DFT results

According to LDA, MgTl3 (No. 194) has a volume of the conventional unit cell of 201.6 Å³ and a number of atoms in the cell of 8.
At the PBE level, HgTi3 (Pm-3m) shows a cell volume V (Z = 1) of 70.83 Å³ and a volume per atom of 17.71 Å³.
According to r2SCAN, InAuNi2 (No. 225) has a conventional cell volume (16 atoms) of 230.1 Å³.
According to r2SCAN, Fe6SiGe2 (No. 189) has a volume of the unit cell (9 atoms) of 109.4 Å³.
According to r2SCAN, Pb3Sn2SSe4 (R3m) has a conventional cell volume (hexagonal axes, Z = 3) of 840.8 Å³.
According to r2SCAN, AlFe4Si3 (No. 146) has a volume of the unit cell (hexagonal axes, Z = 3) of 272.6 Å³.
According to r2SCAN+U, orthorhombic MnNaO2 has a cell volume V (8 atoms) of 86.24 Å³.
At the PET-OMAD-S (machine-learned potential) level, GaTl2InSe4 (No. 10) shows a unit cell volume of 201.0 Å³, a number of formula units Z of 1 and a volume per atom of 25.13 Å³.